Crystal & Symmetry & Theory & Result \\
\hline
Hf1 N4 Ta2 & Cmcm, orthorhombic & r2SCAN & energy above hull 59 meV/atom; cohesive energy 7.36 eV/atom; states at Fermi level 0.36 per eV per atom; unenhanced Sommerfeld coefficient 5.88 mJ/(mol K²); density 12.76 g/cm³; formation energy with spin-orbit coupling -1.433 eV/atom \\
Ba2 S6 Th1 & P4$_2$/nmc, tetragonal & r2SCAN+rVV10 & isochoric heat capacity (50 K) 76.5 J/(mol K); isochoric heat capacity (100 K) 144.9 J/(mol K); isochoric heat capacity (200 K) 192.6 J/(mol K); isochoric heat capacity (298 K) 207.9 J/(mol K); isochoric heat capacity (600 K) 219.6 J/(mol K); isochoric heat capacity (1000 K) 223.2 J/(mol K) \\